Simulation summary

| Crystal | Space group | Case | measured | Functional | Result |
|---|---|---|---|---|---|
| B-Ta2O5 | C2/c | - | Ta2O5 (phase not stated): electronic permittivity 4.84 (from refractive index squared) | r2SCAN meta-GGA | peak center of the strongest Raman line 712 cm^-1; percent area of the most intense Raman band 23; absolute Raman scattering efficiency of the strongest line 690 ×10⁻⁹ per cm per sr; differential Raman cross section per unit volume summed over all lines 3000 ×10⁻⁹ per cm per sr; Tr(ε_∞)/3 5.14 |
| Al2SbAs | I-42d | C on Sb's site | - | HSE06 hybrid DFT | (0/-1) defect level above the top of the valence band 0.04 eV; (0/-1) defect level below the bottom of the conduction band 1.79 eV |
| NaCaBrCl2 | P2_1/m, #11 | - | - | r²SCAN+rVV10 | energy above the hull (EAH) 85 meV/atom; E_coh 3.81 eV atom⁻¹; ρ_calc 2.49 g/cm3 |
| Mn2CoGa | Imm2, #44 | - | - | r2SCAN meta-GGA | plasma frequency ω_p 2.08 eV; r.m.s. Fermi speed 2.87 ×10⁵ m/s; ρ·λ 35.2 ×10⁻¹⁶ Ω m²; lowest Drude plasma frequency 0.91 eV; maximum plasma energy ħω_p 2.95 eV; figure of merit ρλ along the optimal transport axis 19.2 ×10⁻¹⁶ Ω m² |